First-principles data

r2SCAN with HSE06 band edges predicts that nitrogen on the oxygen site (N$_{\mathrm{O}}$) in nickel scandium oxide Ni$_{2}$Sc$_{2}$O$_{7}$ (Fd$\bar{3}$m) (site 48f at 0.34 0.12 0.12) has a (3+/2+) level's depth below the conduction band minimum of 1.37 eV and an acceptor ionization energy (0/-) of 1.92 eV.
HSE06 hybrid DFT predicts that a lanthanum vacancy (V$_{\mathrm{La}}$) in lanthanum zirconium oxide La$_{4}$Zr$_{3}$O$_{12}$ (P1) (site 1a at 0.1 0.27 0.57) (remark: further charges may be stable) has a (3+/2+) level's depth below the conduction band minimum of 4.60 eV, a (2+/+) level relative to the valence band maximum of 1.21 eV, a (2+/+) level's depth below the conduction band minimum of 4.26 eV, a (+/0) level relative to the valence band maximum of 1.26 eV and a donor ionization energy (+/0) of 4.21 eV.
r2SCAN with HSE06 band edges predicts that germanium on the indium site (Ge$_{\mathrm{In}}$) in zinc indium gallium oxide ZnInGaO$_{4}$ (R3m) has a donor ionization energy (+/0) of 0.03 eV.
r2SCAN with HSE06 band edges predicts that an interstitial hydrogen atom (H$_{\mathrm{i}}$) in Cd$_{3}$As$_{2}$O$_{8}$ (P2$_{1}$/c) has a donor ionization energy (+/0) of 0.04 eV.
r2SCAN+rVV10 with HSE06 band edges gives tellurium on the bismuth site (Te$_{\mathrm{Bi}}$) in barium bismuth oxide Ba$_{4}$Bi$_{2}$O (I4mm) (site 2a at 0 0 0.53) (remark: further charges may be stable) a donor ionization energy (+/0) of 0.01 eV.
HSE06 hybrid DFT predicts that nitrogen on the oxygen site (N$_{\mathrm{O}}$) in θ-Al$_{2}$O$_{3}$ (site 4i at 0.5 0 0.76) has a donor ionization energy (+/0) of 5.29 eV, an acceptor ionization energy (0/-) of 3.30 eV and a (0/-) level's depth below the conduction band minimum of 3.28 eV.
r2SCAN with HSE06 band edges predicts that V on Mg's site in Mg2PN3 (Cmc21) has a (3+/2+) level's depth below the conduction band minimum of 5.03 eV, a (2+/+) level relative to the valence band maximum of 0.97 eV, a (2+/+) level's depth below the conduction band minimum of 4.09 eV, a (+/0) level relative to the valence band maximum of 2.52 eV and a donor ionization energy (+/0) of 2.54 eV.